| Formula | Symmetry | Theory | Mean intraband plasma frequency [eV] |
|---|---|---|---|
| Y3Ge4 | Cmcm | r2SCAN, from the Fermi surface | 3.04 |
| Ni3Sn-type La3Al | - | r2SCAN, from the Fermi surface | 3.53 |
| KZnC3Sb | P-3m1 | r2SCAN+rVV10, from the Fermi surface | 3.14 |
| Mn2Pd4InSn | R-3m | r2SCAN, from the Fermi surface | 6.28 |
| Sc5Al3 | P63/mcm | r2SCAN, from the Fermi surface | 1.98 |
| K2Ag2Cd | R-3m | r2SCAN, from the Fermi surface | 4.76 |
| Ho3Rh2Ge3 | Cmcm | r2SCAN+rVV10, from the Fermi surface | 2.97 |
| Lu7Te | Cmcm | r2SCAN+rVV10, from the Fermi surface | 2.06 |
| Nb5Sb4 | I4/m | r2SCAN, from the Fermi surface | 2.69 |
| Ta2MoBC2 | Cmcm | PBEsol, from the Fermi surface | 4.91 |
| LaMg2NiIn2 | Cmcm | r2SCAN, from the Fermi surface | 3.80 |
| Sc2B | R-3m | r2SCAN, from the Fermi surface | 2.65 |